crystal, space group, case, theory, result
L12 FeNi3, -, "pair of Fe_Ni and Ni_Fe antisite defects, charge: 0", r2SCAN, energy required to interchange two atoms on nearby lattice sites 0.74 eV
SrCu2O3, Cmmm, -, r2SCAN, slope of ω(P) for the highest-energy phonon 4.0 cm-1/GPa; mode gamma of the highest-energy phonon 0.60; minimum Grüneisen coefficient of vibrational modes with wavenumbers of at least 50 cm-1 -0.5; incompressibility 90 GPa